| crystal | symmetry | case | method | result |
|---|---|---|---|---|
| ordered Ba1.5Sr0.5CaMg | Immm, No. 71 | - | BEEF-vdW | theoretical band gap 0.0 eV |
| MgO | Ibam, No. 72 | - | r2SCAN | rms displacement at 298 K (Mg, a) 0.075 Å; rms displacement at 298 K (Mg, b) 0.070 Å; rms displacement at 298 K (Mg, c) 0.064 Å; rms displacement at 298 K (O, a) 0.077 Å; rms displacement at 298 K (O, b) 0.072 Å; rms displacement at 298 K (O, c) 0.064 Å |
| Al6ZrSc2 | P6/mmm, No. 191 | - | r2SCAN | absorption of a small sphere in water (400 to 700 nm) 11 μm²/μm³; absorption of a small sphere in water (700 to 1350 nm) 5.8 μm²/μm³ |
| InZnSb | Pnma, No. 62 | - | r2SCAN+rVV10 | states at Fermi level with spin-orbit coupling 0.09 per eV per atom |
| CoPdIrO6 | P-31c | - | r2SCAN+U | nearest neighbours (Ir–O) 1.93 Å; nearest neighbours (Pd–O) 1.99 Å; nearest neighbours (Co–O) 2.09 Å |
| Ag2ZnSnS4 | I-42m | Pb substituting for Ag, 1 in 8 | PBEsol | theoretical widest gap near the Fermi level 0.234 eV; theoretical gap between filled and empty levels 0.000 eV |
| TaAs2 | C2/m, No. 12 | hole carriers | HSE06 + SOC | Seebeck coefficient at 900 K (doping 1e+18 per cm³) -34 μV/K; Seebeck coefficient at 900 K (doping 1e+19 per cm³) -30 μV/K; Seebeck coefficient at 900 K (doping 1e+20 per cm³) 12 μV/K; Seebeck coefficient at 900 K (doping 1e+21 per cm³) 81 μV/K |
| Rh2LaO6 | P-31m, No. 162 | temperature: 600 K | r2SCAN | median free path (heat carriers) 4.8 nm; median speed (heat carriers) 2.6 km/s; median lifetime (heat carriers) 2.3 ps |
| C12H16F6N2O4V2 | P-1, No. 2 | - | r2SCAN+rVV10 | mean electron mass 27.00 electron masses |
| skutterudite IrP3 | Im-3, No. 204 | XPS Ir 4f7/2 signal | HSE06 | binding energy from the valence band top 61.31 eV |
| YLaSi | I4/mmm, No. 139 | - | r2SCAN | mean Bader basin volume (La) 27.5 Å³; mean Bader basin volume (Y) 21.0 Å³; mean Bader basin volume (Si) 36.5 Å³ |
| MnO | Cmc21, No. 36 | (001) biaxial strain, ε∥ = -3%, ε⊥ = 0 | vdW-DF-cx | net moment 0.0 μB per atom |